compound & space group & functional & remark & result \\
\hline
Al$_{2}$MgP$_{2}$ & P6$_{3}$/mmc & r2SCANh & - & unit cell volume 193.2 Å³; number of atoms in the cell 10 \\
Ru7Pt & Fmm2 & GFN1-xTB (tight binding) & - & unit cell volume 464.3 Å³; number of atoms in the cell 32 \\
RbReO4 & I41/a & DFT-HSE06 & - & unit cell volume (24 atoms) 471.4 Å³; volume per atom 19.64 Å³ \\
FeIr$_{3}$La$_{2}$P$_{4}$ & P$\bar{4}$m2 & DFT-r2SCAN & - & unit cell volume 170.4 Å³; number of atoms in the cell 10; volume per atom 17.04 Å³ \\
RuTa$_{3}$ & Fm$\bar{3}$m & LAK & - & unit cell volume 278.3 Å³; number of atoms in the cell 16; volume per atom 17.39 Å³ \\
AlAu$_{2}$Ti & P6$_{3}$/mmc & vdW-DF2 & - & unit cell volume (8 atoms) 153.1 Å³ \\
AgCoSn & I4/mmm & DFT-r2SCAN & doubtful & unit cell volume 209.2 Å³; number of formula units Z 4; volume per atom 17.43 Å³ \\
CrZn$_{12}$ & Im$\bar{3}$ & DFT-PBEsol & not the ground state & unit cell volume (26 atoms) 377.4 Å³ \\